| Compound | Symmetry | Method | Result |
|---|---|---|---|
| Co3Ir3Mo2 | #187 | PET-OMat-S (machine-learned potential) | cell volume (Z = 1) 106.4 Å³ |
| Al2Ru8TaZr5 | #10 | DFT (r2SCAN) | unit cell volume 258.5 Å³; number of atoms in the cell 16 |
| TiHfCAs | P63mc | r²SCAN+SOC | unit cell volume 116.6 Å³; number of atoms in the cell 8 |
| Ca3GeN | #62 | r²SCAN+rVV10 | cell volume V 439.6 Å³; number of formula units Z 4 |
| NaBiP2S6 | P1 | DFT (r2SCAN) | unit cell volume 455.6 Å³; number of atoms in the cell 20 |
| Zn2PtSr | #166 | PET-OMat-S (machine-learned potential) | cell volume V (hexagonal axes) 270.4 Å³; number of atoms in the cell 12 |
| Hf2BiN | P63/mmc | optB88-vdW | volume of the unit cell 144.3 Å³; number of atoms in the cell 8 |
| CrB-type YSi | #63 | DFT (LDA) | unit cell volume (8 atoms) 165.1 Å³ |
| chalcopyrite-type SnZnP2 | - | DFT-PBEsol | unit cell volume (16 atoms) 356.2 Å³ |
| Au4Pt2Ba | #139 | MACE-MPA-0 (machine-learned potential) | volume of the unit cell (14 atoms) 288.3 Å³ |
| Sc3Ti3W2Zn4 | I4/mmm | DFT-PBEsol | volume of the conventional unit cell 399.1 Å³; number of formula units Z 2; volume per atom 16.63 Å³ |
| ZnMgSi2N4 | #82 | MS1 | unit cell volume 167.2 Å³; number of formula units Z 2 |
| SnLu2O4 | #59 | r²SCAN+rVV10 | unit cell volume (14 atoms) 211.4 Å³ |
| C4H10N2O4 | #19 | r²SCAN+rVV10 | unit cell volume (80 atoms) 614.8 Å³ |
| PbSiCSn | #156 | DFT-PBEsol | cell volume (Z = 1) 86.44 Å³ |
| KBH4 | #137 | LAK | conventional cell volume 139.6 Å³; number of atoms in the cell 12 |